formula, space group, functional, remark, result
monoclinic C8H12CdN8O4, P21/c, r2SCAN+rVV10, -, EFG tensor eigenvalue V_zz for Cd 7.35 ×10²¹ V/m²; η of the EFG at Cd 0.92
cubic Cu4ScLi, F-43m, DFT (LDA), doubtful: it includes the strain energy of another functional's geometry, formation energy -0.2 eV atom⁻¹